Simulation summary

We ran r2SCAN+rVV10 on Tl5Nb2S4Cl9 [#71] and found that its C44 is 20.1 GPa, its C55 is 8.4 GPa and its C66 is 7.0 GPa. We ran HSE06 with spin–orbit coupling on ThSiS [#139] and found that its intrinsic Seebeck coefficient at 600 K with DOS scattering is 37 uV/K and its intrinsic Seebeck coefficient at 900 K with DOS scattering is 41 uV/K.